Computed values

Formula	Symmetry	Theory	Result
thortveitite-type indium pyrosilicate	-	PET-OMAD-S (machine-learned potential)	modulus of rigidity (Hill average) 61.20 GPa; Young's modulus (Voigt–Reuss–Hill average) 162.6 GPa; Poisson's ratio (Voigt–Reuss–Hill average) 0.328; polycrystalline longitudinal sound velocity 6.931 km s⁻¹; shear sound speed (polycrystalline) 3.504 km s⁻¹; Debye temperature from elastic constants 510.2 K
InGa₄PAs₄	R3m	GFN1-xTB (tight binding)	modulus of rigidity (Hill average) 26.96 GPa; Young's modulus (Voigt–Reuss–Hill average) 70.42 GPa; single-crystal elastic constant C11 99.75 GPa; single-crystal elastic constant C12 41.69 GPa; single-crystal elastic constant C13 36.45 GPa; single-crystal elastic constant C33 117.0 GPa
RuCo4NiAl2	R-3m	PET-OMat-S (machine-learned potential)	modulus of rigidity (Hill average) 53.07 GPa; Young's modulus (Voigt–Reuss–Hill average) 145.3 GPa; single-crystal elastic constant C11 324.5 GPa; single-crystal elastic constant C12 132.7 GPa; single-crystal elastic constant C13 96.28 GPa; single-crystal elastic constant C33 367.6 GPa